Calculated properties

Ni11Pt20Cu4Au4Zn3 (space group Cmmm) was studied in DFT (r2SCAN), where its volume of the conventional unit cell equals 1164 Å³ and its number of atoms in the cell equals 84.
Within DFT-PBE, zirconium orthogermanate (space group P2_1/c) is found to have a unit cell volume (Z = 2) of 126.5 Å³.
Within DFT (r2SCAN), the silver tin phosphide AgSn2P2 (space group R-3m) is found to have a unit cell volume (hexagonal axes, 15 atoms) of 342.1 Å³.
Within rev-vdW-DF2, GeTe (space group F-43m) is found to have a unit cell volume of 312.9 Å³, a number of atoms in the cell of 8 and a volume per atom of 39.11 Å³.
RhPdAs (space group P-62m) was studied in PET-OMAD-S (machine-learned potential), where its volume of the unit cell equals 131.7 Å³ and its number of formula units Z equals 3.
GeSi3O8 (space group P3) was studied in SevenNet-l3i5 (machine-learned potential), where its unit cell volume equals 200.2 Å³ and its number of formula units Z equals 1.
Within AM05, intermetallic HfPd (space group Cmcm) is found to have a unit cell volume of 143.5 Å³ and a number of atoms in the cell of 8.
Within SevenNet-0 (machine-learned potential), the barium strontium calcium fluoride BaSrCaF6 (space group Imm2) is found to have a volume of the conventional unit cell (Z = 2) of 307.2 Å³.
Within DFT-PBEsol, intermetallic ZrTiAl2 (space group P4/mmm) is found to have a unit cell volume of 69.23 Å³ and a number of formula units Z of 1.
Within PET-OMat-S (machine-learned potential), Ba2CuB6O12 (space group R-3) is found to have a volume of the unit cell (hexagonal axes, 63 atoms) of 751.2 Å³.
Within DFT (LDA), TiN (space group P-6m2) is found to have a unit cell volume of 18.59 Å³, a number of atoms in the cell of 2 and a volume per atom of 9.296 Å³.
Within DFT-PBEsol, NaOsO3 (space group Pnma) is found to have a unit cell volume of 214.8 Å³ and a number of formula units Z of 4.